Simulation summary

Ti$_{2}$Ta$_{3}$ (R-3m, No. 166) by DFT-LDA => DOS near E$_{F}$ (about ±0.2 eV) 1.648 states/eV per atom
a-Te$_{0.73}$Ge$_{0.27}$ by r2SCAN+rVV10 (remark: a learned potential made the glass) => harmonic heat capacity at 100 K 0.177 J g⁻¹ K⁻¹, harmonic heat capacity at 150 K 0.198 J g⁻¹ K⁻¹, harmonic heat capacity at 200 K 0.207 J g⁻¹ K⁻¹, harmonic heat capacity at 250 K 0.212 J g⁻¹ K⁻¹, harmonic heat capacity at 300 K 0.215 J g⁻¹ K⁻¹, harmonic heat capacity at 400 K 0.217 J g⁻¹ K⁻¹